DFT results

r2SCAN meta-GGA predicts that MnN (manganese mononitride) (space group P-62m) (remark: another spin order may be lower) has a total magnetic moment of 2.69 μB per formula unit.
r2SCAN meta-GGA predicts that Rh7RuNb8Ge8 (space group F-43m) has a net magnetic moment of 0.00 μB/formula unit.
DFT-LDA gives Mn4Nb2O9 (space group P-3c1) (remark: in its own antiferromagnetic order) a total spin moment of 0.00 μB per formula unit.
r2SCAN meta-GGA gives Sn2NiCe (space group Cmcm) a magnetic moment of 0.00 μB per formula unit.